DFT results

We ran r²SCAN on GaCo3Sc4 (No. 123) (remark: metallic, and in good metals electrons carry most of the heat) and found that its bulk over shear modulus is 1.46, its longitudinal sound speed is 5.80 km/s, its transverse sound speed is 3.47 km/s, its mean sound speed is 3.84 km/s, its Debye temperature is 449 K and its minimum lattice thermal conductivity is 1.1 W/(m K).
When BiCsH (No. 12) is calculated with r²SCAN, the energy of formation is -0.26 eV per atom.
We ran r²SCAN+U on MgCeTlCl6 (No. 163) and found that its electron density of states mass is 33 m_e, its effective density of conduction states at 300 K is 4.8e+21 per cm³, its distance to the next conduction band of its spin is 0.00 eV, its distance to the conduction bottom of the other spin is 0.83 eV, its hole density of states mass is 26 m_e and its effective density of valence states at 300 K is 3.3e+21 per cm³.
When Bi2Ca2Sr2O (No. 139) is calculated with r²SCAN+rVV10, the electron mass (in the ab plane) is 0.16 m_e and the electron mass (along c) is 1.0 m_e.
We ran r²SCAN on Ga2Sc (No. 191) and found that its interband ε2 (3 eV) is 18 and its interband ε2 (5 eV) is 10.
We ran HSE06 on KNaMgTe2 (I-4m2) and found that its computed band gap is 2.53 eV.
We ran HSE06 on BiSr2F2 (No. 139) and found that its lowest optical phonon at the zone centre (negative if imaginary) is 68.18 cm⁻¹.
We ran r²SCAN+rVV10 on the (001) surface of AgGaSnS4 (I-4) and found that its surface energy is 0.42 J/m².
When a Ba/ZnO(10-10) stack is calculated with r²SCAN, the interface energy is -4.53 J/m².
When MgZn3O4 (Pm-3m) (temperature: 300) is calculated with r²SCAN, the lattice thermal conductivity in its best direction at 300 K by the Boltzmann equation in r2SCAN is 13.03 W/(m K), the mean lattice thermal conductivity with one isotope of each element at 300 K by the Boltzmann equation in r2SCAN is 13.20 W/(m K), the share of the heat-carrying phonons' scattering that is by four-phonon collisions at 300 K by the Boltzmann equation in r2SCAN is 13.0 %, the free path beyond which half of the heat is carried at 300 K by the Boltzmann equation in r2SCAN is 203.0 nm, the lattice thermal conductivity along a at 300 K by the Boltzmann equation in r2SCAN is 13.03 W/(m K) and the lattice thermal conductivity along b at 300 K by the Boltzmann equation in r2SCAN is 13.03 W/(m K).
We ran SCAN on LuAg2GaS4 (I-4) and found that its computed smallest direct gap is 2.066 eV.
When AlV5C2 (No. 71) is calculated with r²SCAN, the bulk modulus is 224 GPa.
When PdKRbCl4 (No. 47) is calculated with PBEsol, the mean electron mass is 1.06 electron masses.
We ran r²SCAN and r²SCAN+rVV10 on α-UO4H2 and found that its static permittivity is 9.4.
We ran PBEsol on Sc on the Ta site in VTaHfSi6 (No. 3) (1 in 4) and found that its substitution energy is 0.54 eV.
When Ir3MnLa2P4 (No. 115) is calculated with r²SCAN, the energy of formation is -1.13 eV per atom.
We ran r²SCAN on RuYGeSi (No. 11) and found that its reflectance (450 nm) is 43 %, its reflectance (550 nm) is 42 %, its reflectance (633 nm) is 41 % and its reflectance (650 nm) is 42 %.
We ran PBE0 on NbCuCs2Se4 (No. 70) and found that its computed band gap is 3.32 eV.
When AlPtY (No. 62) is calculated with r²SCAN, the energy of formation is -1.24 eV per atom.
We ran r²SCAN with HSE06 band edges on a H interstitial in CdCu2GeTe2S2 (No. 5) (in the growth that favours it most) and found that its formation energy with Fermi level in mid gap is 1.53 eV.
We ran r²SCAN on La2S3O12 (No. 167) and found that its computed band gap is 5.49 eV.
When Mg3SrSiN4 (No. 88) is calculated with vdW-DF-cx, the energy of formation is -1.13 eV per atom.
We ran r²SCAN+U on Mn2SnP3O12 (No. 167) and found that its states at the Fermi level is 0.16 per eV per atom.
When CrF2 (No. 14) is calculated with HSE06, the energy of formation is -2.80 eV per atom. In the lab, CrF2 (P21/c) shows a formation enthalpy of -181 kcal/mol (single crystal, 298 K).